Calculated properties

1. Ba$_2$VS$_4$ (Pnma): DFT-r2SCAN (remark: the magnetic order is undecided) max. atomic moment 0.86 Bohr magnetons, net magnetization 0.06 T, energy advantage of parallel spin alignment over the best alternative arrangement 4 meV per magnetic atom
2. hexagonal Mn5Si3 (P63/mcm): DFT-r2SCAN (remark: without LO-TO splitting) highest optical phonon frequency at Γ 444 cm⁻¹
3. Ag2CoScF7 (Imma): DFT-HSE06 calculated E$_g$ 3.09 eV
4. C12H8FeN2 (P21/m): r2SCAN + spin-orbit coupling r²SCAN energy gap with spin-orbit interaction 2.78 eV
5. kesterite Cu$_2$ZnSnS$_4$(100) covered by M'-GdTaO$_4$(001): r2SCAN+rVV10 work of interfacial separation 0.917 J m-2, minimum distance across the interface d$_{min}$ 1.94 Å, interface dipole 0.395 eV
6. Ti$_4$C$_3$N (Pm$\bar{3}$m): DFT-r2SCAN mean Bader effective charge Q$_B$ of Ti 1.82 e, mean Bader effective charge Q$_B$ of C -1.84 e, mean Bader effective charge Q$_B$ of N -1.75 e
7. Zr3Au2Al (Fd-3m), Zn substituting for Au, 1 in 8: DFT-HSE06 (remark: doubtful: it includes the strain energy of another functional's geometry) substitutional energy 0.45 eV
8. B2 RhAl: DFT-r2SCAN room-temperature resistivity 4.2 micro-ohm cm
9. Sr2MnO3 (Immm), -1% uniaxial strain along [010]: DFT (LDA) calculated E$_g$ 0.00 eV
10. FeRh$_4$ZnGa$_2$ (P4/mmm): DFT-r2SCAN Bader volume averaged over Fe sites 9.9 Å3, Bader volume averaged over Rh sites 16.2 Å3, Bader volume averaged over Zn sites 10.2 Å3, Bader volume averaged over Ga sites 10.9 Å3
11. Y$_5$AgSe$_8$ (F$\bar{4}$3m): r2SCAN+rVV10 hydrostatic pressure coefficient of the energy gap -39.4 meV/GPa, calculated band-gap deformation potential dE_g/d ln V 2.27 eV, calculated volume deformation potential of the minimum direct band gap 2.27 eV, inverse volume compressibility 57.7 GPa
12. Sc$_4$Sb$_2$O (I4/mmm): DFT-r2SCAN number of electrons in occupied 2p states per O atom 4.9, centroid of the occupied O 2p PDOS (E$_F$ = 0) -6.66 eV
13. Mg$_3$PtIn (C2/m): DFT-r2SCAN principal component of the electric field gradient at the indium site 5.08 ×10²¹ V/m², electric field gradient asymmetry η at the indium nucleus 0.83, absolute value of the nuclear quadrupole coupling constant of indium 94.8 MHz, highest In NQR frequency 14.9 MHz
14. C54 TiGe2 (Fddd): PBEsol+DMFT maximum PM-phase persistent d-shell moment 0.084 Bohr magnetons, largest instantaneous d-shell magnetic moment 1.637 Bohr magnetons, quasiparticle mass enhancement factor m*/m$_b$ 1.115
15. C3H8CaNO7P (P21), electrons: r2SCAN + spin-orbit coupling Seebeck coefficient at 900 K and a carrier concentration of 1e+18 cm⁻³ -752 μV/K, Seebeck coefficient at 900 K and a carrier concentration of 1e+19 cm⁻³ -553 μV/K, Seebeck coefficient at 900 K and a carrier concentration of 1e+20 cm⁻³ -355 μV/K, Seebeck coefficient at 900 K and a carrier concentration of 1e+21 cm⁻³ -154 μV/K
16. Y$_4$PdAl (F$\bar{4}$3m): DFT-r2SCAN relative increase in electrical resistivity with temperature at 300 K 0.35 % per K, electrical resistivity at 77 K 46 micro-ohm cm, resistivity of a 8 nm nanowire along the most favorable of the three axes at 300 K 270 micro-ohm cm, current-weighted average electron MFP ⟨ℓ⟩ at 300 K 1.8 nm, Drude momentum relaxation time at 300 K 8.3 fs, electronic thermal conductivity from the Wiedemann–Franz law at 300 K 3.1 W/m·K
17. Cu(HSeO$_3$)$_2$ (P2$_1$/c): r2SCAN+U number of electrons in occupied 2p states per O atom 4.9, normalized first moment of the occupied O 2p projected density of states about the VBM -3.05 eV
18. Mn(H2PO4)2·2H2O (P21/c), (100) surface, ending in half a plane of O over H: r2SCAN+U+rVV10 surface energy γ 0.37 J m-2
19. Ca2Ir4LiSi3 (P-4m2): DFT-PBEsol lowest zone-center optical phonon frequency (negative if imaginary) 62.19 cm⁻¹
20. Sr2MnRh4Sn3 (P-4m2): DFT-r2SCAN N(E$_F$) with SOC 0.43 per eV per atom
21. YbI$_2$ (P$\bar{3}$m1), valence-band holes: r2SCAN + spin-orbit coupling (remark: The undoped crystal's own electrons and holes change the coefficient by 10 μV/K or more up to 10¹⁹ per cm³ at 300 K, up to 10²¹ at 600 K and up to 10²¹ at 900 K, and the second set's often at heavier doping and lower temperature too. Those values, of which some even have their sign reversed, hang on the gap, and on giving electrons and holes the same relaxation time. r2SCAN usually makes a gap too narrow. HSE06 gives these bands a gap of 2.43 eV; The holes are so heavy that they may hop rather than move in bands, which the calculation assumes) Seebeck coefficient at 600 K and a carrier concentration of 1e+18 cm⁻³ -329 μV/K, Seebeck coefficient at 600 K and a carrier concentration of 1e+19 cm⁻³ -336 μV/K, Seebeck coefficient at 600 K and a carrier concentration of 1e+20 cm⁻³ -389 μV/K, Seebeck coefficient at 600 K and a carrier concentration of 1e+21 cm⁻³ -71 μV/K
22. GaC$_4$N$_2$H$_4$Cl$_3$ (C2/c): r2SCAN+rVV10 number of electrons in occupied 2p states per N atom 3.5, normalized first moment of the occupied N 2p projected density of states about the VBM -4.39 eV, number of electrons in occupied 1s states per H atom 0.7, normalized first moment of the occupied H 1s projected density of states about the VBM -5.40 eV, number of electrons in occupied 3p states per Cl atom 5.5, normalized first moment of the occupied Cl 3p projected density of states about the VBM -0.94 eV
23. RbNaZn$_2$P$_2$ (P$\bar{3}$m1): DFT-PBEsol effective mass of electrons 0.14 m0
24. HgMg$_2$S$_2$Se (R3m): DFT (LDA) ΔH$_f$ -0.98 eV atom⁻¹
25. Sc$_4$SbN$_2$S (P$\bar{6}$m2): DFT-r2SCAN unscreened free-carrier plasma energy ħω_p 3.82 eV, minimum Drude plasma frequency over polarization directions 1.72 eV, lowest plasmon excitation energy 15.28 eV, Q$_{LSP}$ (−ε′/ε″) at 633 nm 0.18, solar absorptance at zero transmittance 45 %, luminous transmittance of a 10 nm thick film 46 %
26. RbMnInI$_4$ (P2$_1$/m): r2SCAN+U+rVV10 energy above the ground-state hull 34 meV per atom, mass density 4.38 g/cm3, formation energy E$_f$ calculated with spin–orbit coupling (SOC) -0.953 eV atom⁻¹
27. SrNiAgSi (R3m): DFT-HSE06 D(E) averaged from about 0.2 eV below to about 0.2 eV above E$_F$ 0.339 states/eV per atom, mean Fermi speed 7.354 10⁵ m/s
28. Sr$_3$BiO (Pm$\bar{3}$m): DFT-PBEsol (remark: without LO-TO splitting) highest optical phonon frequency at Γ 251 cm⁻¹
29. BaPd$_2$O$_3$ (I4$_1$/amd), T/K = 300: DFT-r2SCAN median mean free path of heat-carrying phonons 9.1 nm, median speed of heat-carrying phonons 2.0 km s⁻¹, median τ$_{ph}$ (heat carriers) 3.7 ps
30. KSbTeO$_6$ (P312): DFT-r2SCAN absolute value of the nuclear quadrupole coupling constant of antimony 65.7 MHz, highest Sb NQR frequency 19.7 MHz, principal component of the electric field gradient at the tellurium site 3.63 ×10²¹ V/m², electric field gradient asymmetry η at the tellurium nucleus 0.00, principal component of the electric field gradient at the oxygen site 11.0 ×10²¹ V/m², electric field gradient asymmetry η at the oxygen nucleus 0.86
31. Hf$_2$NiPd$_3$Al$_2$ (P3m1): DFT-r2SCAN interband imaginary permittivity ε″ at 3 eV 15, interband imaginary permittivity ε″ at 5 eV 7.3
32. Bi$_3$Al$_5$S$_{12}$ (Ia$\bar{3}$d), T/K = 300: DFT-r2SCAN 50% quantile of the κ$_L$-weighted phonon frequency distribution for a 100 nm grain size 65 cm⁻¹, 90% quantile of the κ$_L$-weighted phonon frequency distribution for a 100 nm grain size 297 cm⁻¹